When KTlTe2 [I4/mcm] is calculated with DFT-r2SCAN, the magnetic moment is 0.00 μB/formula unit.

When Ti4NbCo5 [P4/mmm] is calculated with DFT-r2SCAN, the magnetic moment is 5.53 μB/formula unit.

We ran DFT-HSE06 on Ca2HfZrO6 [P21/c] and found that its magnetic moment is 0.00 μB/formula unit.

We ran vdW-DF3-opt2 on GeSiTe3 [C2/m] and found that its magnetic moment is 0.00 μB/formula unit.